Simulation summary

Q: What does GGA-PBEsol give for Ti6GaSn2 in P-62m?
A: The cell volume (Z = 1) is 159.4 Å³.

Task: estimate the r2SCAN meta-GGA result for SnGeCSi₂ in Cm.
Answer: cell volume (20 atoms) 367.5 Å³ and volume per atom 18.37 Å³

Task: estimate the rev-vdW-DF2 result for CrPS₃ in C2/m.
Answer: cell volume 369.9 Å³ and number of formula units Z 4

Q: What does r2SCAN meta-GGA give for AlIn3Ga4P6Sb2 in Pm?
A: The cell volume (16 atoms) is 390.0 Å³.

Task: estimate the PET-OMat-S (machine-learned potential) result for Ga2AlB2Sb5 in R3m.
Answer: cell volume (hexagonal axes) 754.3 Å³ and number of formula units Z 3

Q: What does PET-MAD-S 1.6 (machine-learned potential) give for LaRu₂P₂ in I4/mmm?
A: The cell volume (Z = 2) is 180.9 Å³.

Q: What does GGA-PBE give for KLu3Au2O6 in R-3m?
A: The cell volume (hexagonal axes) is 573.1 Å³ and the number of formula units Z is 3.

Task: estimate the GGA-PBEsol result for InSnBr₃ in R3̄.
Answer: cell volume (hexagonal axes, 30 atoms) 1103 Å³

Task: estimate the r2SCAN meta-GGA result for Sc3Ta2NbC6 in C2/m.
Answer: cell volume (24 atoms) 281.3 Å³

Task: estimate the PET-OMAD-S (machine-learned potential) result for CaZrNb2O8 in I-4m2.
Answer: cell volume (Z = 2) 328.6 Å³

Task: estimate the HSEsol result for RbAg₂As in I4₁/amd.
Answer: cell volume (16 atoms) 521.8 Å³

Task: estimate the SevenNet-0 (machine-learned potential) result for Sr3Hf2SnO9 in P-3m1.
Answer: cell volume (15 atoms) 211.5 Å³ and volume per atom 14.10 Å³